- cubic CdS(100)/tetragonal CdGeAs2(100) heterojunction, lattice match 3: HSE (remark: not checked against measurements) VBO (CdS relative to CdGeAs2) -1.84 eV, CBO (CdS relative to CdGeAs2) -0.19 eV
- hexagonal GaN(11-20)/scheelite-type SrZnF4(001) heterojunction: r²SCAN+rVV10 with HSE06 band edges VBO (GaN relative to SrZnF4) 3.49 eV, CBO (GaN relative to SrZnF4) -0.97 eV